Calculated properties

When La3ONS2 (C2/m) is calculated with r²SCAN with HSE06 band edges, the p type limit above valence band is 1.80 eV and the n type limit below conduction band is 0.20 eV.
We ran r²SCAN+rVV10 with HSE06 band edges on CdZn4Te4S (Imm2) and found that its p type limit above valence band is -0.54 eV and its n type limit below conduction band is 0.17 eV.
When SrRa<sub>2</sub>Se<sub>3</sub> (P-3m1, No. 164) is calculated with r²SCAN+rVV10 with HSE06 band edges (remark: only lower bounds), the p type limit above valence band is -0.32 eV and the n type limit below conduction band is -1.34 eV.
We ran r²SCAN+rVV10 with HSE06 band edges on orthorhombic silicon diarsenide and found that its p type limit above valence band is -0.18 eV and its n type limit below conduction band is -0.45 eV.
When Zn<sub>2</sub>HgMgSe<sub>4</sub> (I-42m, No. 121) is calculated with r²SCAN+rVV10 with HSE06 band edges, the p type limit above valence band is -0.02 eV and the n type limit below conduction band is 0.12 eV.
When half-Heusler BiPdDy is calculated with r²SCAN with HSE06 band edges, the p type limit above valence band is -1.57 eV and the n type limit below conduction band is -0.71 eV.